Calculated properties

With r2SCANh, we obtain for Cr1 In2 O5 in Pnma a band gap calculated with the r2SCANh hybrid functional of 1.24 eV and a difference between the direct and fundamental band gaps (r2SCANh) of 0.07 eV.